Calculated properties

Calculations on KLi2As [Fm-3m] with DFT-PBE yield a total spin moment per formula unit of 0.00 μB.
With DFT-r2SCAN, we obtain for Mg2CdAs2 [P-3m1] a total magnetic moment of 0.00 μB per formula unit.
Calculations on Cu7As [P-6m2] with r2SCAN+rVV10 yield a magnetic moment per formula unit of 0.00 μB.
With PBEsol+SOC, we obtain for Sc2CrCu9 [P4/mmm] (remark: another spin order may be lower) a magnetic moment of 4.37 μB per formula unit.
With DFT (LDA), we obtain for B2 CoFe [Pm-3m] a magnetic moment per formula unit of 4.35 μB.
Calculations on Cd2Ge2Sb3P [C2] with r2SCAN+rVV10 yield a magnetic moment of 0.00 μB/formula unit.
Calculations on Gd3In5O12 [Ia-3d] with DFT-r2SCAN (remark: the magnetic order is undecided) yield a total spin moment of 21.0 μB per formula unit.
With r2SCAN+rVV10, we obtain for LiAlC [P4/nmm] a net moment of 0.00 μB/formula unit.